DFT results

MS1 predicts that BrClMgO2Sr2 in No. 107 has a unit-cell volume of 276.7 Å³ and a number of atoms in the cell of 14.
DFT (r2SCAN) predicts that BaMg4 intermetallic in No. 139 has a unit-cell volume (10 atoms) of 300.3 Å³.
r2SCAN+rVV10 gives AuCl7Se in No. 14 a unit-cell volume of 956.9 Å³ and a number of atoms in the cell of 36.
DFT (r2SCAN) gives PtAu2Zn6 in Fmmm a unit-cell volume (36 atoms) of 532.8 Å³.
AM05 predicts that the osmium silicide Os2Si3 in No. 60 has a unit-cell volume of 552.4 Å³ and a number of formula units Z of 8.
DFT (LDA) gives the copper tungsten selenide CuWSe4 in No. 13 a unit-cell volume (12 atoms) of 239.6 Å³.
DFT (r2SCAN) gives the zinc rhodium telluride ZnRhTe in No. 216 a unit-cell volume of 230.3 Å³ and a number of formula units Z of 4.
DFT (r2SCAN) gives Sc2Rh3Si2 in Ibam a unit-cell volume (Z = 4) of 430.6 Å³.
MS1 gives the tantalum niobium nitride TaNb2N3 in No. 123 a unit-cell volume of 75.94 Å³ and a number of formula units Z of 1.
PET-OMat-S (machine-learned potential) gives L10 MnPd in P4/mmm (remark: not the ground state) a unit-cell volume of 30.36 Å³, a number of formula units Z of 1 and a volume per atom of 15.18 Å³.
r2SCAN+rVV10 predicts that the rubidium manganese sulfide Rb6MnS4 in No. 186 has a unit-cell volume of 710.8 Å³ and a number of atoms in the cell of 22.
MACE-MPA-0 (machine-learned potential) predicts that NiAu3 intermetallic in No. 123 has a unit-cell volume (4 atoms) of 65.01 Å³ and a volume per atom of 16.25 Å³.
hybrid DFT (HSE06) gives In2Al2PSb3 in P3m1 a unit-cell volume of 237.5 Å³ and a number of atoms in the cell of 8.
DFT (PBE) predicts that CoNb2O6 in C2/m has a unit-cell volume (18 atoms) of 228.4 Å³.
DFT (PBEsol) predicts that AgAuCu2In8 intermetallic in No. 89 has a unit-cell volume of 244.2 Å³ and a number of formula units Z of 1.
DFT (r2SCAN) gives Mg3RhIr2In3 intermetallic in No. 189 a unit-cell volume (9 atoms) of 159.6 Å³.
DFT (PBEsol) predicts that the yttrium indium sulfide Y2In2S in No. 166 has a unit-cell volume (hexagonal axes, 15 atoms) of 382.5 Å³.
r2SCAN+rVV10 predicts that Hf3RhMn2Al3 intermetallic in No. 189 has a unit-cell volume (Z = 1) of 150.0 Å³ and a volume per atom of 16.67 Å³.
r2SCAN+rVV10 gives the mercury gallium sulfide HgGa2S2 in No. 166 a unit-cell volume (hexagonal axes, 15 atoms) of 344.8 Å³.
WC predicts that the yttrium gallium antimonide Y2GaSb4 in No. 115 has a unit-cell volume (7 atoms) of 182.9 Å³.
DFT (r2SCAN) predicts that HfTi2C2 in R-3m has a unit-cell volume (hexagonal axes) of 197.2 Å³ and a number of atoms in the cell of 15.
DFT (LDA) gives the yttrium aluminum oxide YAlO3 in No. 167 a unit-cell volume (hexagonal axes) of 291.7 Å³ and a number of atoms in the cell of 30.
DFT (r2SCAN) predicts that the radium nickel palladium hydride Ra2NiPdH6 in No. 107 has a unit-cell volume (20 atoms) of 281.2 Å³.
r2SCAN+U predicts that the iron titanium oxide Fe7TiO12 in No. 8 has a unit-cell volume (80 atoms) of 866.4 Å³.